{"compound": "InSnMoO6", "space_group": "P42nm", "method": "r2SCAN+U", "isochoric heat capacity (50 K) [J/(mol K)]": 20.7, "isochoric heat capacity (100 K) [J/(mol K)]": 64.8, "isochoric heat capacity (200 K) [J/(mol K)]": 131.4, "isochoric heat capacity (298 K) [J/(mol K)]": 169.2, "isochoric heat capacity (600 K) [J/(mol K)]": 207.0, "isochoric heat capacity (1000 K) [J/(mol K)]": 217.8}